| crystal | theory | ρ [g/cm³] | formation energy ΔEcp relative to the most competing phases [meV/atom] | atomisation energy per atom [eV/atom] | expt. |
|---|---|---|---|---|---|
| beta-YF3-type GdF₃ | r2SCAN | 7.08 | -1056 | 6.08 | density 7.047 g/cm³ |